DFT results

Formula, Space group, Method, Shortest nearest-neighbor distance [Å]
Pb3SeTe2, "C2/c, #15", r2SCAN meta-GGA, 3.107